Simulation summary

orthorhombic Mn1 S5 Sr2 Zr1 (Cmc21, No. 36) / DFT (r2SCAN) / average spin moment ms per Mn site including the moments it induces 4.91 μ_B
Au7Zn (Fm-3m) / DFT (r2SCAN) / principal EFG component Vzz at the Zn site 0.00 ×10²¹ V/m²
orthorhombic Bi1 Cu1 S4 Zr1 (Imma, No. 74) / DFT (r2SCAN) / B/G ratio 2.17 / speed of sound (longitudinal) 4.67 km/s / transverse wave speed cT 2.49 km/s / average sound velocity 2.78 km/s / TD 294 K / lower limit of lattice thermal conductivity 0.68 W/m·K
tetragonal Ag1 K1 Mg1 Te2 (I-4m2, No. 119) / PET-OMAD-S+D3(BJ) (machine-learned potential) / average volume per atom 27.5 Å³/atom
rhombohedral Al3 Ru4 Si1 (R-3m, No. 166) / DFT (r2SCAN) / g(EF) 0.64 per eV per atom
orthorhombic Al3 Co2 Rh1 (Cmmm, No. 65), in the unit cell of Ru2RhAl3 / DFT (LDA) / average DOS within approximately ±0.2 eV of the Fermi level 0.554 states/eV per atom
monoclinic I4 Nb1 O1 Rb1 (C2, No. 5) / r2SCAN+rVV10 / per-atom electron population of the occupied Rb(4p) states 6.0 / VBM-referenced center of mass of the occupied Rb 4p partial DOS -10.17 eV / per-atom electron population of the occupied Nb(4d) states 3.3 / VBM-referenced center of mass of the occupied Nb 4d partial DOS -3.49 eV / per-atom electron population of the occupied O(2p) states 4.6 / VBM-referenced center of mass of the occupied O 2p partial DOS -4.20 eV
orthorhombic C5H9NO2 (P212121, No. 19) / hybrid DFT (HSE06) / computed minimum direct energy gap 6.52 eV / computed Eg (with SOC) 6.37 eV
rhombohedral Al1 As2 Ga3 P2 (R3m, No. 160) / DFT (r2SCAN) / a-axis length 3.934 Å / c lattice constant 38.54 Å / D_calc 4.319 g cm⁻³ / average distance from each atom to its closest neighbor 2.392 Å / shortest bond length from Al to its first coordination sphere 2.370 Å / longest Al–neighbour distance in the first coordination sphere 2.425 Å
monoclinic Ag2 Hg1 S2 Se2 Sn1 (C2, No. 5) / r2SCAN+rVV10 / formation enthalpy -0.28 eV/atom
tetragonal Ge1 Ir1 Mn2 (P4/mmm, No. 123) / r2SCAN+SOC / MAE density 4.24 MJ/m³ / E_MCA 0.74 meV per magnetic atom
Th3P2N2 (R-3m) / hybrid DFT (HSE06) / computed minimum direct energy gap 1.42 eV
Ge1 Sn1 Te2, sheet / hybrid DFT (HSE06) (remark: doubtful: it includes the strain energy of another functional's geometry) / formation enthalpy -0.08 eV/atom
tetragonal Al4 Mo2 Zr1 (I4/mmm, No. 139) / DFT (r2SCAN) / principal EFG component Vzz at the Zr site 1.78 ×10²¹ V/m² / asymmetry parameter of the electric field gradient at Zr 0.00 / absolute value of the nuclear quadrupole coupling constant of zirconium 7.56 MHz / highest nuclear quadrupole resonance frequency of zirconium 2.27 MHz / principal EFG component Vzz at the Mo site -11.0 ×10²¹ V/m² / asymmetry parameter of the electric field gradient at Mo 0.00
tetragonal Al15 Ga4 Zn1 (P4/mmm, No. 123) / DFT (r2SCAN) / ρλ along the worst axis 7.08 ×10⁻¹⁶ Ω m²
trigonal Hf2 In3 Pd4 (P-3m1, No. 164) / DFT (r2SCAN) / Drude plasma frequency 3.31 eV / root mean square (RMS) electron velocity on the Fermi surface 4.01 ×10⁵ m/s / λ × ρ0 19.8 ×10⁻¹⁶ Ω m² / lowest plasma frequency ωp 3.00 eV / max. plasma freq. 3.45 eV / ρλ product along the best axis 18.1 ×10⁻¹⁶ Ω m²
CaLaNO (R3m), on the lattice of SrLaNO / hybrid DFT (HSE06) / computed minimum direct band gap 3.080 eV
Ca3Zn3Te2O12 garnet, fluorine on the oxygen site (F_O) / r2SCAN with HSE06 band edges (remark: further charges may be stable) / transition level (+/-) above Ev 3.33 eV / transition level (+/-) below Ec 0.90 eV
In0.6875Al0.3125As/In0.5625Al0.4375As on GaSb(001) / HSE06+SOC / CBO (In0.5625Al0.4375As relative to In0.6875Al0.3125As) 0.155 eV / VBO (In0.6875Al0.3125As relative to In0.5625Al0.4375As) 0.0285 eV / computed Eg(In0.6875Al0.3125As) 0.704 eV / computed Eg(In0.5625Al0.4375As) 0.887 eV
triclinic Al3 Bi1 Te6 (P1, No. 1) / r2SCAN+rVV10 / D_calc 5.35 g cm⁻³ / energy relative to competing phases 22 meV/atom
hexagonal Al4 Zr5 (P63/mcm, No. 193) / DFT (r2SCAN) (remark: elastically unstable) / D_calc 5.24 g cm⁻³
BaSi7P10 (P1), Si vacancy, site 1a at 0.49 0.64 0.52 / r2SCAN with HSE06 band edges (remark: further charges may be stable) / no-phonon line energy for hole trapping by the defect in charge state -2 0.85 eV / reorganization energy for hole capture by the q = -2 defect 0.20 eV / average phonon energy for hole capture in charge state -2 35 meV / S (Huang–Rhys, lower bound) for h⁺ capture at q = -2 5.8 / classical activation energy for non-radiative capture of a hole by the defect with charge -2 0.52 eV / Eem (radiative h⁺ capture, initial charge -2) 0.65 eV
amorphous Ti83Ta17 oxide / r2SCAN+rVV10 (remark: a learned potential made the glass) / κ_min (Cahill-Pohl, 300 K) 1.1 W/m·K / Cahill–Pohl κ_min(T → ∞) 1.2 W/m·K / longitudinal sound velocity 5.63 km/s / transverse speed of sound 2.92 km/s
trigonal Cd3 Se2 Te2 Zn1 (P3m1, No. 156) / DFT (r2SCAN) / lowest optical phonon frequency at Γ (imaginary shown as negative) 27.14 1/cm / mean phonon thermal conductivity κph at a temperature of 300 K 5.056 W/m·K / phonon thermal conductivity perpendicular to the c-axis at 300 K 5.274 W/m·K / lattice thermal conductivity in the c direction at 300 K 4.621 W/m·K / average lattice thermal conductivity of the isotopically pure crystal at 300 K 5.153 W/m·K